Computed values

[r²SCAN] rhombohedral Sr3IO6 (R-3): 5p orbital population per I atom (occupied states) = 1.8, VBM-referenced center of mass of the occupied I 5p partial DOS = -6.82 eV, 2p orbital population per O atom (occupied states) = 5.1, VBM-referenced center of mass of the occupied O 2p partial DOS = -3.36 eV
[r²SCAN] monoclinic Zr2Mn (C2/m): 4d orbital population per Zr atom (occupied states) = 3.2, centroid of the occupied Zr 4d PDOS (EF = 0) = -1.59 eV, 3d orbital population per Mn atom (occupied states) = 5.6, centroid of the occupied Mn 3d PDOS (EF = 0) = -2.94 eV
[r²SCAN] NiPd2Sn4 (R-3m): 3d orbital population per Ni atom (occupied states) = 8.9, centroid of the occupied Ni 3d PDOS (EF = 0) = -1.83 eV, 4d orbital population per Pd atom (occupied states) = 9.3, centroid of the occupied Pd 4d PDOS (EF = 0) = -3.75 eV, 5s orbital population per Sn atom (occupied states) = 1.5, centroid of the occupied Sn 5s PDOS (EF = 0) = -7.41 eV
[r²SCAN] hexagonal Ba2ZnGe3 (P6_3/mmc): 5p orbital population per Ba atom (occupied states) = 6.0, centroid of the occupied Ba 5p PDOS (EF = 0) = -13.93 eV, 3d orbital population per Zn atom (occupied states) = 10, centroid of the occupied Zn 3d PDOS (EF = 0) = -7.44 eV, 4s orbital population per Ge atom (occupied states) = 1.6, centroid of the occupied Ge 4s PDOS (EF = 0) = -8.43 eV
[r²SCAN] rhombohedral Au12Zn6In (R-3): 5p orbital population per In atom (occupied states) = 2.6, centroid of the occupied In 5p PDOS (EF = 0) = -4.14 eV
[r²SCAN] tetragonal Sr2Au3Ga4Sn (P-4m2): 5d orbital population per Au atom (occupied states) = 9.6, centroid of the occupied Au 5d PDOS (EF = 0) = -5.09 eV, 4s orbital population per Ga atom (occupied states) = 1.4, centroid of the occupied Ga 4s PDOS (EF = 0) = -6.31 eV, 4p orbital population per Ga atom (occupied states) = 2.5, centroid of the occupied Ga 4p PDOS (EF = 0) = -3.04 eV
[r²SCAN] monoclinic SrZnSn2 (P2_1/m): 3d orbital population per Zn atom (occupied states) = 10, centroid of the occupied Zn 3d PDOS (EF = 0) = -7.82 eV, 5s orbital population per Sn atom (occupied states) = 1.6, centroid of the occupied Sn 5s PDOS (EF = 0) = -7.45 eV, 5p orbital population per Sn atom (occupied states) = 3.4, centroid of the occupied Sn 5p PDOS (EF = 0) = -2.67 eV
[r²SCAN] orthorhombic CsZnPdF5 (Imma): 5p orbital population per Cs atom (occupied states) = 6.0, VBM-referenced center of mass of the occupied Cs 5p partial DOS = -7.22 eV, 3d orbital population per Zn atom (occupied states) = 9.9, VBM-referenced center of mass of the occupied Zn 3d partial DOS = -4.98 eV, 4d orbital population per Pd atom (occupied states) = 8.4, VBM-referenced center of mass of the occupied Pd 4d partial DOS = -2.16 eV
[r2SCAN+rVV10] C4H4BrCsN2O3 (P21/c): 2p orbital population per N atom (occupied states) = 3.9, VBM-referenced center of mass of the occupied N 2p partial DOS = -6.50 eV, 1s orbital population per H atom (occupied states) = 0.6, VBM-referenced center of mass of the occupied H 1s partial DOS = -6.66 eV, 4p orbital population per Br atom (occupied states) = 5.8, VBM-referenced center of mass of the occupied Br 4p partial DOS = -0.33 eV
[r²SCAN] monoclinic Sc5Mg5Ag2 (C2/m): 3d orbital population per Sc atom (occupied states) = 2.1, centroid of the occupied Sc 3d PDOS (EF = 0) = -1.11 eV, 4d orbital population per Ag atom (occupied states) = 9.7, centroid of the occupied Ag 4d PDOS (EF = 0) = -5.61 eV
[r2SCAN+rVV10] monoclinic Sr2PtBr (P2_1/m): 5d orbital population per Pt atom (occupied states) = 9.5, centroid of the occupied Pt 5d PDOS (EF = 0) = -3.02 eV, 4p orbital population per Br atom (occupied states) = 5.7, centroid of the occupied Br 4p PDOS (EF = 0) = -6.01 eV
[r2SCAN+rVV10] monoclinic HgAsS2Br (P2_1/m): 5d orbital population per Hg atom (occupied states) = 9.9, VBM-referenced center of mass of the occupied Hg 5d partial DOS = -6.55 eV, 4s orbital population per As atom (occupied states) = 1.8, VBM-referenced center of mass of the occupied As 4s partial DOS = -10.12 eV, 4p orbital population per As atom (occupied states) = 2.7, 3p orbital population per S atom (occupied states) = 4.5
[r²SCAN] tetragonal Ce2PdGa10 (I4/mmm): 4s orbital population per Ga atom (occupied states) = 1.0, centroid of the occupied Ga 4s PDOS (EF = 0) = -6.97 eV, 4p orbital population per Ga atom (occupied states) = 2.1, centroid of the occupied Ga 4p PDOS (EF = 0) = -3.75 eV
[r2SCAN+U] Ba2CoF6 (C2/m): 5p orbital population per Ba atom (occupied states) = 5.9, VBM-referenced center of mass of the occupied Ba 5p partial DOS = -11.23 eV, 3d orbital population per Co atom (occupied states) = 7.2, VBM-referenced center of mass of the occupied Co 3d partial DOS = -2.14 eV, 2p orbital population per F atom (occupied states) = 5.8, VBM-referenced center of mass of the occupied F 2p partial DOS = -3.68 eV
[r²SCAN] tetragonal SrAu2Zn6 (P4/mmm): 5d orbital population per Au atom (occupied states) = 9.8, centroid of the occupied Au 5d PDOS (EF = 0) = -4.84 eV, 3d orbital population per Zn atom (occupied states) = 10, centroid of the occupied Zn 3d PDOS (EF = 0) = -7.74 eV
[r²SCAN] LaMg2Ge (P4/mmm): 4p orbital population per Ge atom (occupied states) = 3.3, centroid of the occupied Ge 4p PDOS (EF = 0) = -2.02 eV